tetragonal CsNaTe (#129), hydrogen at an interstitial site
functional: HSE
transition level above valence band (+1/-1): 1.55 eV
transition level below conduction band (+1/-1): 1.34 eV

trigonal PbUZrO6 (#163)
functional: r2SCAN shifted to the HSE06 gap
refractive index at long wavelengths: 2.13
electronic permittivity: 4.53
refractive index at 589 nm: 2.20
birefringence at long wavelengths: 0.145
birefringence at 589 nm: 0.153
Abbe number: 21

tetragonal Ti2CuBi3 (#115)
functional: r²SCAN
electrons per atom (filled shells, Ti 3d): 2.9
band centre from the Fermi level (filled shells, Ti 3d): -1.35 eV
electrons per atom (filled shells, Cu 3d): 9.7
band centre from the Fermi level (filled shells, Cu 3d): -2.92 eV
electrons per atom (filled shells, Bi 6s): 1.8
band centre from the Fermi level (filled shells, Bi 6s): -11.06 eV

monoclinic K2UI8 (#12)
functional: r2SCAN+rVV10
volume: 48 Å³/atom

BaCaAu10 (Pmmm)
functional: r²SCAN
electrons per atom (filled shells, Ba 5p): 6.0
band centre from the Fermi level (filled shells, Ba 5p): -13.91 eV
electrons per atom (filled shells, Au 5d): 9.8
band centre from the Fermi level (filled shells, Au 5d): -4.62 eV

monoclinic Tl3Ag2PaSe6 (#12)
functional: r2SCAN+rVV10
interband ε2 (3 eV): 7.8
interband ε2 (5 eV): 11

tetragonal Sc5PdZn4 (#123)
functional: r²SCAN
elastic constant (C11): 130 GPa
elastic constant (C12): 68.9 GPa
elastic constant (C13): 68.1 GPa
elastic constant (C33): 125 GPa
elastic constant (C44): 65.7 GPa
elastic constant (C66): 69.5 GPa

trigonal Mg3Cd3Se2Te4 (#156), (0001)-plane biaxial strain: +1%
functional: GGA-PBEsol
lowest optical phonon at the zone centre (negative if imaginary): 20.48 cm⁻¹